formula  symmetry  theory  result
TiMnCo2Rh2Al2  P-4m2  DFT (r2SCAN)  Vzz(Ti) 0.34 ×10²¹ V/m²; ηQ(Ti) 0.00; Ti quadrupolar coupling magnitude 2.02 MHz; highest Ti NQR frequency 0.433 MHz; Vzz(Mn) -0.37 ×10²¹ V/m²; ηQ(Mn) 0.00
La2Rh3Sn  R-3m  DFT (r2SCAN)  Vzz(Sn) -6.43 ×10²¹ V/m²; ηQ(Sn) 0.00
orthorhombic Hf1 Ta5  Cmmm  DFT (r2SCAN)  Vzz(Hf) 6.06 ×10²¹ V/m²; ηQ(Hf) 0.34; Hf quadrupolar coupling magnitude 494 MHz; highest Hf NQR frequency 105 MHz
monoclinic I8 K1 Te2  C2/m  r²SCAN+rVV10  Vzz(K) 0.63 ×10²¹ V/m²; ηQ(K) 0.87; K quadrupolar coupling magnitude 0.925 MHz; highest K NQR frequency 0.517 MHz; Vzz(Te) -30.2 ×10²¹ V/m²; ηQ(Te) 0.18